DFT results

formula, symmetry, case, method, remark, result, measured
SrPdH₂, "R-3m, rhombohedral", fixed BaPdH₂ cell, vdW-DF-cx, -, lowest zone-center optical phonon frequency (negative if imaginary) 72.73 cm^-1, -
Mg₂Au₃Sb, "P-3m1, trigonal", -, PET-MAD-S 1.6 (machine-learned potential), -, lowest zone-center optical phonon frequency (negative if imaginary) 21.85 cm^-1, -
Co₃Ga, "Fm-3m, cubic", -, MACE-MPA-0 (machine-learned potential), -, lowest zone-center optical phonon frequency (negative if imaginary) 145.8 cm^-1, -
CsAgSe, P63/mmc, -, DFT-PBEsol, -, lowest zone-center optical phonon frequency (negative if imaginary) 40.48 cm^-1, -
TaMn₄Os, "F-43m, cubic", -, DFT-r2SCAN, -, lowest zone-center optical phonon frequency (negative if imaginary) 97.27 cm^-1, -
TiPdGe, P-62m, +1% uniaxial strain along [11-20], DFT-PBEsol, -, lowest zone-center optical phonon frequency (negative if imaginary) 84.06 cm^-1, -
Hf₂ZnC, "R-3m, rhombohedral", -, DFT-PBEsol, -, lowest zone-center optical phonon frequency (negative if imaginary) 115.1 cm^-1, -
MgY₂ScN, "P4/mmm, tetragonal", -, HISS, -, lowest zone-center optical phonon frequency (negative if imaginary) 118.5 cm^-1, -
Sc₃N₂S, "Immm, orthorhombic", -, DFT-PBEsol, -, lowest zone-center optical phonon frequency (negative if imaginary) 140.4 cm^-1, -
WSi2C3, Imm2, +1.5% uniaxial strain along [001], PET-OMat-S (machine-learned potential), -, lowest zone-center optical phonon frequency (negative if imaginary) 149.2 cm^-1, -
B20 RuSi, -, under uniaxial strain of -3% in the [001] direction, DFT-PBEsol, -, lowest zone-center optical phonon frequency (negative if imaginary) 159.1 cm^-1, -
Ag₄AuSn, "C2, monoclinic", under uniaxial strain of -3.6% in the [001] direction, PET-MAD-S 1.6 (machine-learned potential), -, lowest zone-center optical phonon frequency (negative if imaginary) 58.67 cm^-1, -
HfO₂, "Pmn2₁, orthorhombic", "[100], [010] shear strain component = +2.25%", DFT-PBEsol, -, lowest zone-center optical phonon frequency (negative if imaginary) 115.3 cm^-1; average electronic part of the relative permittivity 5.112; long-wavelength index of refraction (isotropic average) 2.261, "unstrained HfO2 (phase not stated): electronic permittivity = 4 (from refractive index squared), refractive index = 1.95 (infrared)"
scheelite-type SrZnF₄, -, -, DFT-PBEsol, -, lowest zone-center optical phonon frequency (negative if imaginary) 65.87 cm^-1; average electronic part of the relative permittivity 2.354; long-wavelength index of refraction (isotropic average) 1.534; extraordinary minus ordinary refractive index -0.006, refractive index = 1.455 (at 589 nm)
Mg2TaPt4Si3, P-4m2, -, PET-OMat-S (machine-learned potential), -, lowest zone-center optical phonon frequency (negative if imaginary) 42.32 cm^-1, -
CaCoRuGe₂, "I-4m2, tetragonal", -, MACE-MPA-0 (machine-learned potential), -, lowest zone-center optical phonon frequency (negative if imaginary) 116.8 cm^-1, -
PtNi₂Si₄, "R-3m, rhombohedral", at 9 gigapascals, MACE-MPA-0 (machine-learned potential), -, lowest zone-center optical phonon frequency (negative if imaginary) 86.65 cm^-1, -
MnRu₂Bi, "Fm-3m, cubic", fixed MnRu₂Sb cell, HISS, -, lowest zone-center optical phonon frequency (negative if imaginary) 200.7 cm^-1, -
BaMgAsF, "P4/nmm, tetragonal", -, DFT-r2SCAN, -, lowest zone-center optical phonon frequency (negative if imaginary) 65.69 cm^-1; average electronic part of the relative permittivity 5.483; long-wavelength index of refraction (isotropic average) 2.342, -
Cu₂InGaTe₄, "I-4, tetragonal", -, MACE-MPA-0 (machine-learned potential), -, lowest zone-center optical phonon frequency (negative if imaginary) 54.84 cm^-1, -
ordered GaP₀.₆Sb₀.₄, "R3m, rhombohedral", "uniaxial ε_[11-20] = +1.6%, ε_⊥ = 0", DFT-r2SCAN, -, lowest zone-center optical phonon frequency (negative if imaginary) 39.26 cm^-1, -
Zr₂AuGa, "P4/mmm, tetragonal", -, PET-OMat-S (machine-learned potential), -, lowest zone-center optical phonon frequency (negative if imaginary) 85.26 cm^-1, -
Bi2S3, P21/c, -, rVV10, doubtful: it relaxed to a cell whose proportions differ from the given one's by over 8%, lowest zone-center optical phonon frequency (negative if imaginary) 11.13 cm^-1, -
NiAs-type FeTe, -, -, DFT-r2SCAN, doubtful, lowest zone-center optical phonon frequency (negative if imaginary) 106.6 cm^-1, -
Nb₂Pd₃, "Immm, orthorhombic", under uniaxial strain of -3% in the [010] direction, MACE-MPA-0 (machine-learned potential), -, lowest zone-center optical phonon frequency (negative if imaginary) 79.63 cm^-1, -
MnNi₇, "Fm-3m, cubic", -, MEAM (force field), -, lowest zone-center optical phonon frequency (negative if imaginary) 155.7 cm^-1, -
BaSrF₂Br₂, "P4mm, tetragonal", -, DFT-r2SCAN, -, lowest zone-center optical phonon frequency (negative if imaginary) 83.76 cm^-1, -
Mg3Pd2Ag3, P-62m, -, DFT-PBEsol, -, lowest zone-center optical phonon frequency (negative if imaginary) 51.89 cm^-1, -
ZrRu₄Al₃, "P4/mmm, tetragonal", -, DFT-PBEsol, -, lowest zone-center optical phonon frequency (negative if imaginary) 130.4 cm^-1; ab-plane electron-phonon resistivity at 300 K 14.82 μΩ cm; c-axis ρ_e-ph at 300 K 14.40 μΩ cm; e-ph coupling constant 0.325; electron mean free path (EMFP) at 300 K 6.599 nm, -
Co₂RhNi₃Mg₆, "Immm, orthorhombic", ε_biax = +2% in the (001) plane, DFT-r2SCAN, -, lowest zone-center optical phonon frequency (negative if imaginary) 78.80 cm^-1, -
ZrAg₂, "I4/mmm, tetragonal", -, DFT-r2SCAN, -, lowest zone-center optical phonon frequency (negative if imaginary) 135.3 cm^-1, -
SnPbGe3Si3, Pm, -, DFT-PBEsol, -, lowest zone-center optical phonon frequency (negative if imaginary) 37.37 cm^-1, -